tetragonal SrCaS2 [P4/mmm, #123] was studied in r²SCAN + SOC, where its SOC-induced split-off energy of the valence band equals 0.10 eV, its spin-orbit-induced spin splitting in the valence band equals 0.00 meV, its spin-splitting parameter α of the valence band equals 0.00 eV Å, its spin splitting ΔCB equals 0.00 meV and its CB spin-splitting coefficient α equals 0.00 eV Å. Within r²SCAN + SOC, MgH2Cl2 [C2/m] is found to have a SOC-induced split-off energy of the valence band of 0.13 eV, a spin-orbit-induced spin splitting in the valence band of 0.00 meV, a spin-splitting parameter α of the valence band of 0.00 eV Å, a spin splitting ΔCB of 0.00 meV and a CB spin-splitting coefficient α of 0.00 eV Å. trigonal La6Al2SiS14 [P3, #143] was studied in r²SCAN + SOC, where its SOC-induced split-off energy of the valence band equals 0.14 eV, its spin-orbit-induced spin splitting in the valence band equals 0.00 meV and its spin splitting ΔCB equals 4 meV. triclinic Li2PdP4O12 [P-1, #2] was studied in r²SCAN + SOC, where its SOC-induced split-off energy of the valence band equals 0.35 eV, its spin-orbit-induced spin splitting in the valence band equals 0.00 meV, its spin-splitting parameter α of the valence band equals 0.00 eV Å, its spin splitting ΔCB equals 0.00 meV and its CB spin-splitting coefficient α equals 0.00 eV Å. Within r²SCAN + SOC, BaSr4S5 [Immm] is found to have a SOC-induced split-off energy of the valence band of 0.12 eV, a spin-orbit-induced spin splitting in the valence band of 0.00 meV, a spin-splitting parameter α of the valence band of 0.00 eV Å, a spin splitting ΔCB of 0.00 meV and a CB spin-splitting coefficient α of 0.00 eV Å. Within r²SCAN + SOC, cubic Ba2ZrSnO6 [Fm-3m, #225] is found to have a SOC-induced split-off energy of the valence band of 0.018 eV, a spin-orbit-induced spin splitting in the valence band of 0.00 meV, a spin-splitting parameter α of the valence band of 0.00 eV Å, a spin splitting ΔCB of 0.00 meV and a CB spin-splitting coefficient α of 0.00 eV Å. tetragonal CdZnGe2P4 [I-4, #82] was studied in r²SCAN + SOC, where its SOC-induced split-off energy of the valence band equals 0.079 eV, its spin-orbit-induced spin splitting in the valence band equals 1 meV, its spin-splitting parameter α of the valence band equals 0.09 eV Å and its spin splitting ΔCB equals 0.00 meV. Within r²SCAN + SOC, tetragonal Mg4SnSi [P4/mmm, #123] is found to have a SOC-induced split-off energy of the valence band of 0.28 eV, a spin-orbit-induced spin splitting in the valence band of 0.00 meV, a spin-splitting parameter α of the valence band of 0.00 eV Å, a spin splitting ΔCB of 0.00 meV and a CB spin-splitting coefficient α of 0.00 eV Å. cubic RbK2IrH6 [Fm-3m, #225] was studied in r²SCAN + SOC, where its SOC-induced split-off energy of the valence band equals 0.61 eV, its spin-orbit-induced spin splitting in the valence band equals 0.00 meV, its spin-splitting parameter α of the valence band equals 0.00 eV Å, its spin splitting ΔCB equals 0.00 meV and its CB spin-splitting coefficient α equals 0.00 eV Å. Within r²SCAN + SOC, cubic TiTcRhGe [F-43m, #216] is found to have a SOC-induced split-off energy of the valence band of 0.055 eV, a spin-orbit-induced spin splitting in the valence band of 7 meV and a spin splitting ΔCB of 0.00 meV.